Computed values

Fr2NbTe3O12 (No. 166) by r²SCAN -> unit cell volume (hexagonal axes, Z = 3) 841.3 Å³